{"compound": "rhombohedral NH4SnBr3", "space_group": "R3", "method": "r²SCAN with spin–orbit coupling", "valence spin splitting [meV]": 0.00, "valence spin splitting coefficient α [eV Å]": 0.26, "conduction spin splitting [meV]": 320}
{"compound": "rhombohedral AgPF6", "space_group": "R-3", "method": "r²SCAN with spin–orbit coupling", "valence spin splitting [meV]": 0.00, "valence spin splitting coefficient α [eV Å]": 0.00, "conduction spin splitting [meV]": 0.00, "conduction spin splitting coefficient α [eV Å]": 0.00}
{"compound": "monoclinic MgLiKO2", "space_group": "C2/m", "method": "r²SCAN with spin–orbit coupling", "valence spin splitting [meV]": 0.00, "valence spin splitting coefficient α [eV Å]": 0.00, "conduction spin splitting [meV]": 0.00, "conduction spin splitting coefficient α [eV Å]": 0.00}
{"compound": "rhombohedral CH3O4PZn", "space_group": "R-3", "method": "r²SCAN with spin–orbit coupling", "valence spin splitting [meV]": 0.00, "valence spin splitting coefficient α [eV Å]": 0.00, "conduction spin splitting [meV]": 0.00, "conduction spin splitting coefficient α [eV Å]": 0.00}
{"compound": "orthorhombic K2BrClF8", "space_group": "Immm", "method": "r²SCAN with spin–orbit coupling", "valence spin splitting [meV]": 0.00, "valence spin splitting coefficient α [eV Å]": 0.00, "conduction spin splitting [meV]": 0.00, "conduction spin splitting coefficient α [eV Å]": 0.00}
{"compound": "tetragonal GaPO4", "space_group": "I-4", "method": "r²SCAN with spin–orbit coupling", "valence spin splitting [meV]": 0.00, "conduction spin splitting [meV]": 0.00}
{"compound": "monoclinic YSr2KBr8", "space_group": "P2/m", "method": "r²SCAN with spin–orbit coupling", "valence spin splitting [meV]": 0.00, "valence spin splitting coefficient α [eV Å]": 0.00, "conduction spin splitting [meV]": 0.00, "conduction spin splitting coefficient α [eV Å]": 0.00}
{"compound": "rhombohedral Be2YRbCl8", "space_group": "R-3", "method": "r²SCAN with spin–orbit coupling", "valence spin splitting [meV]": 0.00, "valence spin splitting coefficient α [eV Å]": 0.00, "conduction spin splitting [meV]": 0.00, "conduction spin splitting coefficient α [eV Å]": 0.00}
{"compound": "monoclinic HfAgKSe2S", "space_group": "P2_1/m", "method": "r²SCAN with spin–orbit coupling", "valence spin splitting [meV]": 0.00, "valence spin splitting coefficient α [eV Å]": 0.00, "conduction spin splitting [meV]": 0.00, "conduction spin splitting coefficient α [eV Å]": 0.00}
{"compound": "monoclinic C8H8Br2O6", "space_group": "P2_1/c", "method": "r²SCAN with spin–orbit coupling", "valence spin splitting [meV]": 0.00, "valence spin splitting coefficient α [eV Å]": 0.00, "conduction spin splitting [meV]": 0.00, "conduction spin splitting coefficient α [eV Å]": 0.00}
{"compound": "monoclinic C14H10Br2Cu2N4", "space_group": "P2_1/c", "method": "r²SCAN with spin–orbit coupling", "valence spin splitting [meV]": 0.00, "valence spin splitting coefficient α [eV Å]": 0.00, "conduction spin splitting [meV]": 0.00, "conduction spin splitting coefficient α [eV Å]": 0.00}
{"compound": "orthorhombic TaAgS3", "space_group": "Pnma", "method": "r²SCAN with spin–orbit coupling", "valence spin splitting [meV]": 0.00, "valence spin splitting coefficient α [eV Å]": 0.00, "conduction spin splitting [meV]": 0.00, "conduction spin splitting coefficient α [eV Å]": 0.00}